{"compound": "K2LiScI2Br4", "space_group": "I4/m", "system": "+1.5% biaxial strain in the (110) plane, other dimensions held", "method": "PBEsol", "remark": "without LO-TO splitting", "top zone-centre optical mode [cm-1]": 259}
{"compound": "Au₃Mg₂Y₃Zn", "space_group": "Amm2, #38", "method": "r2SCAN", "lightness (L*)": 83, "CIELAB a*": -4, "b* coordinate in CIELAB colour space": 4, "C*ab": 6}
{"compound": "Cs₂MnS₄Ti", "space_group": "Fddd, #70", "method": "r2SCAN+rVV10", "hole effective mass along the a axis [m0]": 1.1, "b-axis hole effective mass [m0]": 19}
{"compound": "Al₂NbTi", "space_group": "P4/mmm, #123", "system": "2:2 superlattice", "method": "PBEsol", "C44 [GPa]": 117.0}
{"compound": "CoCuMnO₄", "space_group": "P4₁22, #91", "method": "r2SCAN+U", "Vzz(Cu) [×10²¹ V/m²]": -1.45, "asymmetry parameter of the electric field gradient at Cu": 0.94, "magnitude of the Cu quadrupole coupling constant [MHz]": 7.71, "highest pure quadrupole resonance frequency of copper [MHz]": 4.38, "Vzz(Co) [×10²¹ V/m²]": 1.06, "asymmetry parameter of the electric field gradient at Co": 0.03}
{"compound": "Cl₆RbV", "space_group": "C2/m, #12", "method": "PBEsol", "remark": "doubtful", "cell parameter along the b axis [Å]": 6.969}
{"compound": "CdSi(As₀.₆₂₅P₀.₃₇₅)₂", "space_group": "I4̄2d, #122", "system": "random mixed crystal", "method": "HSE06", "theoretical energy gap including spin-orbit interaction [eV]": 1.77}
{"compound": "Sn(100)/NaCl(110)", "method": "r2SCAN+rVV10", "remark": "this method failed a lab check: a work of adhesion's change between two substrates", "ideal work of separation [J/m2]": 0.31, "Wad (capped at 2γ_metal) [J/m2]": 0.31, "contact angle [degrees]": 118}
{"compound": "Pnma YF3(010) on I-42m Cu2ZnGeS4(110)", "method": "r2SCAN+rVV10 with HSE06 band edges", "VBM of the film relative to the substrate [eV]": -4.97, "CBM of the film relative to the substrate [eV]": 3.68}
{"compound": "CSb₂Sc₄", "space_group": "I4/mmm, #139", "system": "(103) slab, outermost layer Sb, subsurface Sc", "method": "r2SCAN", "electron work function [eV]": 3.99}
{"compound": "Ba₈Bi₄O₁₇", "space_group": "P1, #1", "method": "r2SCAN shifted to the HSE06 gap", "n (λ = 589 nm, E nearly ⊥ ab)": 2.22, "refractive index at 589 nm nearly normal to the ac plane": 2.40, "n(589 nm) at 9° from the a axis": 2.41}
{"compound": "LaPt₂Sb₂Sr", "space_group": "P3̄m1, #164", "method": "HSE06", "heat of formation [eV/atom]": -1.26}
{"compound": "Ca₂In₂Mg", "space_group": "C2/m, #12", "method": "r2SCAN", "wavelength of the dip in R(λ) [nm]": 430, "reflectivity at the dip wavelength [%]": 47}
{"compound": "CsCuO", "space_group": "Cmcm, #63", "method": "r2SCAN and r2SCAN+rVV10", "electronic dielectric constant": 3.96, "vibrational part of the static dielectric constant": 4.98, "refraction index": 1.99, "birefringence Δn": 0.580, "normal-incidence reflectance below the band gap": 0.109, "electronic contribution to the polarizability [Å³ per formula unit]": 8.95}
{"compound": "Cu2SnSiP4", "space_group": "I-4", "method": "PBEsol", "D(E) averaged from about 0.2 eV below to about 0.2 eV above EF [states/eV per atom]": 0.479, "G_Hill [GPa]": 21.83, "VRH-averaged elastic modulus E [GPa]": 60.69, "C11 [GPa]": 104.0, "C12 [GPa]": 90.48, "C13 [GPa]": 79.57}
{"compound": "AgAsCsRb", "space_group": "P2₁/m, #11", "system": "in the CsRbAgSb lattice", "method": "TASK", "remark": "doubtful", "reciprocal of the direction-averaged inverse hole effective mass [m0]": 2.664}
{"compound": "Ir₂MnNa₂S₆", "space_group": "C2/m, #12", "method": "r2SCAN", "electron effective mass [m0]": 2.60}
{"compound": "ordered Ni₃Ge₀.₇₅Si₀.₂₅", "space_group": "P4/mmm, #123", "method": "r2SCAN", "atomic volume [Å³/atom]": 10.9}
{"compound": "amorphous Al80Sc12La8 oxide", "method": "r2SCAN+rVV10", "remark": "a learned potential made the glass; this method failed its lab check; its conductivities tend to be low", "Allen–Feldman thermal conductivity κAF at T = 600 K [W/m·K]": 1.48}
{"compound": "Ge₃N₄O₂Ti", "space_group": "P1, #1", "method": "r2SCAN", "εs": 8.0}
{"compound": "Ni3AlSn", "space_group": "Pnma", "method": "r2SCAN", "atomic volume [Å³/atom]": 13.7}
{"compound": "AlTi₅Zn₄", "space_group": "P4/mmm, #123", "system": "(110) slab, 5.9 Å thin film", "method": "PET-OMat-S (machine-learned potential)", "surface energy γ [J/m2]": 1.60}
{"compound": "ordered Al₀.₂₅In₀.₇₅Se", "space_group": "Pm3̄m, #221", "method": "MACE-MPA-0 (machine-learned potential)", "remark": "doubtful: the cell and its end members may not have kept one structure", "energy relative to the composition-weighted average of InSe and AlSe in their Fm3̄m forms [meV/atom]": 34.88}
{"compound": "CaGa₄Y", "space_group": "P6/mmm, #191", "method": "r2SCAN", "heat of formation [eV/atom]": -0.68}